Q: What does r2SCAN give for YbFeB4 in Pbam?
A: The shear modulus is 194 GPa, the Young's modulus is 437 GPa, the Poisson ratio is 0.13, the density is 8.21 g/cm³, the hydrostatic bulk modulus is 192 GPa and the universal anisotropy index is 0.13.

Q: What does r2SCAN give for Hf2Zr in Cmcm?
A: The shear modulus is 54.7 GPa, the Young's modulus is 140 GPa, the Poisson ratio is 0.28, the density is 10.9 g/cm³, the hydrostatic bulk modulus is 106 GPa and the universal anisotropy index is 0.05.

Task: estimate the PET-MAD-S 1.6 (machine-learned potential) result for Sr4Mg2Sb3As in Cm.
Answer: energy of formation -1.17 eV/atom

Q: What does r²SCAN with HSE06 band edges give for Ge on the Mg site in olivine-type Mg2GeSe4 (site 4a at 0 0 0) (remark: further charges may be stable)?
A: The zero phonon line (electron capture at charge +1) is 1.56 eV, the relaxation energy (electron capture at charge +1) is 0.33 eV, the mean phonon energy (electron capture at charge +1) is 24 meV, the lower bound on the Huang Rhys factor (electron capture at charge +1) is 14.0, the classical barrier to nonradiative capture (electron capture at charge +1) is 1.12 eV and the emission peak if radiative (electron capture at charge +1) is 1.23 eV.

Q: What does r2SCAN give for Cu8As2P in Immm?
A: The nearest neighbours (Cu–P) is 2.41 Å, the nearest neighbours (Cu–Cu) is 2.51 Å and the nearest neighbours (Cu–As) is 2.56 Å.

Task: estimate the r²SCAN+U result for Ag3Ni2RhO6 in C2/m.
Answer: electrons per atom (filled shells, Ag 4d) 9.7, band centre from the Fermi level (filled shells, Ag 4d) -3.75 eV, electrons per atom (filled shells, Ni 3d) 8.2, band centre from the Fermi level (filled shells, Ni 3d) -3.18 eV, electrons per atom (filled shells, Rh 4d) 6.9 and band centre from the Fermi level (filled shells, Rh 4d) -3.25 eV

Q: What does r²SCAN+rVV10 give for Sr2RhSb2 in C2/m?
A: The interband ε2 (3 eV) is 7.7 and the interband ε2 (5 eV) is 6.4.

Task: estimate the r2SCAN result for KHg2ZnF8 in P-1.
Answer: net moment 0.08 μB/atom

Q: What does r2SCAN give for LaScRuO6 in P312?
A: The elastic constant (C11) is 230 GPa, the elastic constant (C12) is 128 GPa, the elastic constant (C13) is 98.4 GPa, the elastic constant (C33) is 151 GPa, the elastic constant (C44) is 52.1 GPa and the elastic constant (C15) is -18.6 GPa.

Task: estimate the r2SCAN result for Sc2FeRh in Fm-3m.
Answer: bulk modulus 114 GPa

Task: estimate the PBEsol result for BaCaMgWN4 in P21/c (temperature: 300).
Answer: lattice thermal conductivity along c at 300 K by the Boltzmann equation in PBEsol 3.23 W/(m K)

Q: What does r2SCAN give for TaMnRuAl in P4mm?
A: The interband ε2 (0.5 eV) is 68, the interband ε2 (0.75 eV) is 45, the interband ε2 (1 eV) is 33, the interband ε2 (1.25 eV) is 21, the interband ε2 (1.5 eV) is 23 and the interband ε2 (2 eV) is 24.

Task: estimate the HSE06 result for interstitial H in Ba2BiSbO6 in R-3.
Answer: transition level above valence band (+1/-1) 2.44 eV and transition level below conduction band (+1/-1) 0.43 eV

Q: What does PET-MAD-S 1.6+D3(BJ) (machine-learned potential) give for a sheet of NbPo2H in R3m (3 layers)?
A: The cleavage energy is 0.28 J/m2.

Q: What does r2SCAN give for TlPrMo2O8 in P4/nnc (at 300 K)?
A: The frequency below which heat is carried in 100 nm grains (50%) is 93 cm-1 and the frequency below which heat is carried in 100 nm grains (90%) is 319 cm-1.

Task: estimate the r²SCAN+U+rVV10 result for MoF4 in P42/mnm.
Answer: energy above hull 32 meV/atom and density 4.31 g/cm³